Simulation summary

According to r2SCAN+U, monoclinic MnNbVO6 (Cm, no. 8) has a ΔH_f of -2.56 eV atom⁻¹.
According to DFT-r2SCAN, tetragonal WNi5Al4 (P4/mmm, no. 123) (biaxial ε_∥ = -1.5%, (001) plane) has an electronic density of states near the Fermi level (within about 0.2 eV) of 0.569 states/eV per atom and a half-trace of the in-plane stress tensor (compression negative) of -3.098 GPa.
At the r2SCAN+rVV10 level, monoclinic NaMgPSO3·9H2O (P21, no. 4) shows a bulk modulus B of 35 GPa.
At the r2SCAN+rVV10 level, amorphous Hf73Ti27 oxide (remark: a learned potential made the glass) shows an average Born effective charge of Hf of 5.16 e, an average Born effective charge of O of -2.52 e and an average Born effective charge of Ti of 4.74 e.